DFT results

Calculations on ZrTi2Nb4In (space group P4/mmm) with anisotropic Eliashberg theory in r2SCAN yield an anisotropic Eliashberg Tc (r2SCAN) of 9.3 K.

Calculations on Sc2MoTc3 (space group P6_3/mmc) with anisotropic Eliashberg theory in r2SCAN yield an anisotropic Eliashberg Tc (r2SCAN) of 5.4 K.

Calculations on BeTaTe (space group Cmcm) with anisotropic Eliashberg theory in r2SCAN yield an anisotropic Eliashberg Tc (r2SCAN) of 5.4 K.